Computed values

G0W0 from r2SCAN run on monoclinic MoK2O2F4 (Cm, no. 8), gap: G0W0 finished: calculated Eg^dir (G0W0, no excitonic effects) = 6.95 eV